- BaPCl (Cc, no. 9): GGA-PBEsol shortest distance between two atoms 2.255 Å
- Cr3S4-type FeTi2S4 (C2/m): GGA-PBE shortest distance between two atoms 2.347 Å